Computed values

Q: What does PET-MAD-S 1.6 (machine-learned potential) give for Ga2AlAsSb2 [P3m1]?
A: The unit cell volume (6 atoms) is 162.4 Å³ and the volume per atom is 27.06 Å³.

Task: estimate the r²SCAN result for Nowotny–Juza LiZnN.
Answer: unit cell volume 115.6 Å³ and number of atoms in the cell 12

Task: estimate the OFR2 result for the Ta-Au compound TaAu2 [P6/mmm].
Answer: unit cell volume (Z = 1) 50.61 Å³

Task: estimate the r²SCAN result for YSb3Se6 [Pmn21].
Answer: unit cell volume 558.2 Å³, number of formula units Z 2 and volume per atom 27.91 Å³